Simulation summary

[DFT (PBE)] Li2NiAl3 (R-3m): enthalpy of formation = -0.25 eV atom⁻¹